Calculated properties

Calculations on rhombohedral Ti3Co4In in R-3m, no. 166 with r2SCAN meta-GGA yield a net magnetic moment of 3.00 μB per formula unit.

With r2SCAN meta-GGA, we obtain for tetragonal LaAu2Si2 in I4/mmm, no. 139 a net magnetic moment of 0.00 μB per formula unit.

With r2SCAN meta-GGA, we obtain for monoclinic CaMgGe2 in P2_1/c, no. 14 a net magnetic moment of 0.00 μB per formula unit.

Calculations on NaAlO2 in Pna21 with r2SCAN meta-GGA yield a net magnetic moment of 0.00 μB per formula unit.